First-principles data

[mBEEF] orthorhombic CaSnO3 (calcium metastannate) (No. 63) (remark: doubtful: it includes the strain energy of another functional's geometry): formation energy per atom = -2.46 eV per atom
[DFT-r2SCAN] ZnIn2SnP4 (I-4): formation energy per atom = -0.32 eV per atom
[DFT-r2SCAN] tetragonal AlGa7Sr2 (No. 115): formation energy per atom = -0.46 eV per atom
[DFT-r2SCAN] triclinic Ti3Bi6TeO18 (No. 1): formation energy per atom = -1.97 eV per atom
[DFT-r2SCAN] orthorhombic In2CdMg3Gd2La (No. 38): formation energy per atom = -0.45 eV per atom
[optPBE-vdW] LaAuTe2 (Pc): formation energy per atom = -0.93 eV per atom
[DFT-r2SCAN] monoclinic Mn3Tl2S6 (No. 12): formation energy per atom = -0.75 eV per atom
[DFT-PBEsol] cubic Al3Ir8Mg4Si (No. 221): formation energy per atom = -0.64 eV per atom
[DFT-r2SCAN] hexagonal Cu9Mn3Sm2P7 (No. 174): formation energy per atom = -0.58 eV per atom
[DFT-r2SCAN] trigonal Ca2RaO3 (No. 164): formation energy per atom = -2.86 eV per atom
[r2SCAN+rVV10] orthorhombic SnFeAs (No. 59): formation energy per atom = 0.10 eV per atom
[DFT-r2SCAN] orthorhombic PtRu2Ta3 (No. 65): formation energy per atom = -0.42 eV per atom
[DFT-r2SCAN] tetragonal InBa2 (No. 140): formation energy per atom = -0.37 eV per atom
[r2SCAN+rVV10] 1T-niobium(IV) selenide: formation energy per atom = -0.96 eV per atom
[DFT-r2SCAN] monoclinic Zn4Sn2SSe5 (No. 8): formation energy per atom = -0.63 eV per atom
[DFT-PBEsol] cubic ReZr7N8 (No. 225): formation energy per atom = -1.62 eV per atom